Simulation summary

1. rhombohedral RbHoO2 (R-3m, no. 166): r2SCAN meta-GGA max. phonon frequency 518 cm⁻¹, highest LO phonon frequency at Γ 505 cm⁻¹, mean phonon frequency 241 cm⁻¹, T_D derived from the average phonon frequency 462 K, max. phononic bandgap width 33 cm⁻¹, ZPVE 44.8 meV atom⁻¹
2. GaSeS (S fraction 0.75) (P63/mmc, no. 194), random substitutional alloy: HSE06 hybrid DFT computed electronic band gap 2.24 eV